Computed values

Calculations on BaSrNi2Rh4In8 [#10] with DFT-HSE06 yield a volume of the unit cell of 348.6 Å³, a number of formula units Z of 1 and a volume per atom of 21.79 Å³.
With PET-OMat-S (machine-learned potential), we obtain for CaCdSi [#129] a volume of the unit cell of 141.5 Å³ and a number of atoms in the cell of 6.